Crystal, Symmetry, Method, B0 [GPa]
La3 Pd3 Sb4, I4̄3d, r2SCAN+rVV10, 79
As1 Bi26 Mn1 S2 Se18 Th1, P1, r2SCAN+rVV10, 34